Crystal & Symmetry & System & Theory & Remark & Result \\
\hline
orthorhombic Mn4FeCo3 & Immm & - & r²SCAN & - & ωp 2.30 eV; Fermi velocity vF (rms) 3.17 ×10⁵ m/s; bulk resistivity × electron mean free path 33.9 ×10⁻¹⁶ Ω m²; minimum unscreened plasma frequency 0.76 eV; maximum plasma energy ħω_p 3.09 eV; best-axis ρλ 21.0 ×10⁻¹⁶ Ω m² \\
MgPo & F-43m & - & SOGGA11 & - & mean atomic volume 39.4 Å^3/atom \\
tetragonal Nb4VCo5 & P4/mmm & - & SevenNet-l3i5 (machine-learned potential) & - & formation energy per atom -0.04 eV per atom \\
monoclinic Ca4PCl5 & C2/m & uniaxially strained by -1% along [100] & DFT-LDA & - & computed minimum direct band gap 1.822 eV \\
LaIr5/SiGe(110) Schottky contact & - & - & r²SCAN & - & interface energy E_int -1.04 J/m^2 \\
tetragonal Sc5Ni2RhIn2 & P4/mbm & - & r²SCAN & - & unscreened intraband plasma energy 2.80 eV; lowest principal unscreened plasma frequency 2.50 eV; lowest plasmon energy 12.53 eV; quasi-static Q_LSPR (−ε1/ε2) at 633 nm 0.05; solar absorptance αs (opaque) 42 %; visible transmittance T_vis at a film thickness of 10 nm 28 % \\
amorphous Al40Hf31Nb29 oxide & - & - & r2SCAN+rVV10 & a learned potential made the glass & mass density (ρ) 5.75 g/cc \\
cubic SiC2N4 & Pn-3m & at 4 GPa & HLE16 & - & average high-frequency dielectric constant 2.339; directionally averaged long-wavelength refractive index 1.529; double refraction (ne − no) 0.000 \\
tetragonal MgGa2SiAs4 & I-42m & vacant arsenic site & DD-RSH-CAM & further charges may be stable & double acceptor level (2−/−) above Ev 1.69 eV; double acceptor level (2−/−) below Ec 0.02 eV \\
tetragonal ScRh2PdB & P4/mmm & - & r²SCAN & - & zz component of the Sc electric-field-gradient tensor in its principal axis system -0.75 ×10²¹ V/m²; Sc quadrupolar asymmetry parameter ηQ 0.00; magnitude of the Sc quadrupole coupling constant 3.98 MHz; highest-frequency Sc NQR line 0.854 MHz; zz component of the Rh electric-field-gradient tensor in its principal axis system 4.55 ×10²¹ V/m²; Rh quadrupolar asymmetry parameter ηQ 0.58 \\
Sr2MgAl3 & R-3m & - & r²SCAN & - & mean Bader charge on strontium atoms 1.21 e; mean Bader charge on magnesium atoms 1.19 e; mean Bader charge on aluminum atoms -1.20 e \\
orthorhombic vanadium dioxide & Pbca & - & r2SCAN+U and HSE06 & - & ωLO,max 893 cm⁻¹ \\
EuCuIn4 & Cmcm & (001) surface, ending in half a plane of In over In and EuCuIn & r²SCAN & - & surface energy γ 0.86 J/m^2 \\
orthorhombic Cs2LiVS4 & Fddd & - & r2SCAN+SOC & - & S_undoped(900 K) with DOS scattering -510 uV/K \\
monoclinic YScO2Se & P2_1/m & vacant oxygen site, at (0.97, 0.25, 0.1) on a 2e lattice site & HSE & further charges may be stable & double donor level (+/2+) above Ev 1.97 eV; double donor level (+/2+) below Ec 1.28 eV; donor level (0/+) above Ev 2.26 eV; donor ionization energy (0/+) 0.98 eV \\
monoclinic C10H12Br4N2Pb & C2/m & - & r2SCAN+rVV10 & - & 11 component of the elastic stiffness tensor in Voigt notation 30.6 GPa; 12 component of the elastic stiffness tensor in Voigt notation 13.6 GPa; 13 component of the elastic stiffness tensor in Voigt notation 18.6 GPa; 22 component of the elastic stiffness tensor in Voigt notation 28.5 GPa; 23 component of the elastic stiffness tensor in Voigt notation 12.2 GPa; 33 component of the elastic stiffness tensor in Voigt notation 36.9 GPa \\
ZnSO4 & Pnma & Al on Zn's site, in the growth that favours it most & r2SCAN with HSE06 band edges & further charges may be stable; By its imaginary polar vibration the perfect crystal would distort at 0 K, and these numbers are for the undistorted form & formation energy at the VBM for charge state +1 -2.40 eV \\
rhombohedral BiMgO3 & R-3 & - & r²SCAN & - & Fröhlich α (electrons) 1.70; electron polaron binding energy 94 meV; e⁻ polaron eff. mass 0.99 mₑ; Fröhlich α (holes) 2.91; polaron binding energy Ep (holes) 164 meV; hole-polaron mass m_pol 4.0 mₑ \\
orthorhombic Ba4P2O & Cmce & holes in the valence band & HSE06+SOC & - & peak thermoelectric power factor per relaxation time at 300 K 13 ×10¹⁰ W/(m K² s) \\
AgPSe4 & P-1 & - & r2SCAN+rVV10 & - & formation energy per atom -0.01 eV per atom \\
orthorhombic CeYPt2 & Amm2 & - & r²SCAN & - & formation energy per atom -1.27 eV per atom \\
triclinic C11H9NO2 & P-1 & - & r2SCAN+rVV10 & - & conduction-band effective mass 4.50 mₑ \\
monoclinic CuZnP2O7 & P2_1/c & - & r2SCAN shifted to the HSE06 gap & - & n (λ = 589 nm, E at 42° to c) 1.65; 589 nm refractive index along an indicatrix axis inclined at 21° to a 1.76; refractive index n along [010] at λ = 589 nm 1.77 \\
monoclinic C14H12N2O5S & P2_1 & - & r2SCAN+rVV10 & - & computed band-gap energy 2.54 eV \\